First-principles data

According to r2SCAN+rVV10, an AlInP$_2$(100) [zincblende (110)]/GdInO$_3$(11$\bar{2}$0) junction has a work of separation of 1.50 J/m², a shortest distance across of 1.78 Å and an interface dipole of 1.59 eV. Measurements on CdTe (F-43m) find a band gap of 1.5 eV (sphalerite, at Γ). According to QSGW with the vertex, zinc blende CdTe (space group F$\bar{4}$3m, #216) (lattice parameters and atomic positions from r2SCAN+rVV10) has a computed least direct gap of 1.94 eV.